First-principles data

formula & symmetry & theory & result \\
\hline
β-Ca$_2$(SO$_4$)$_2$·H$_2$O & - & r²SCAN & occupation n_1s per H atom 0.3; centroid of the occupied H 1s PDOS (E$_{VBM}$ = 0) -6.14 eV; occupation n_3p per S atom 1.2; centroid of the occupied S 3p PDOS (E$_{VBM}$ = 0) -5.91 eV; occupation n_2p per O atom 5.0; centroid of the occupied O 2p PDOS (E$_{VBM}$ = 0) -2.63 eV \\
Sr2Zn4InGe3 & P-4m2 & r²SCAN & occupation n_3d per Zn atom 10; occupied Zn 3d band centre relative to E$_F$ -7.75 eV; occupation n_5s per In atom 1.5; occupied In 5s band centre relative to E$_F$ -5.58 eV; occupation n_5p per In atom 2.7; occupied In 5p band centre relative to E$_F$ -3.10 eV \\